orthorhombic Ti10Mo7Al47 (space group No. 47); DFT-r2SCAN; total spin moment per formula unit: 0.00 μB
monoclinic BiCdO2Cl (space group No. 11); r²SCAN+rVV10; total spin moment per formula unit: 0.00 μB
monoclinic NaCuSiS3 (space group No. 4); r²SCAN+rVV10; total spin moment per formula unit: 0.00 μB
monoclinic K4Pr2TeSe2S4 (space group No. 3); DFT-r2SCAN (remark: 4f moments left out); total spin moment per formula unit: 0.00 μB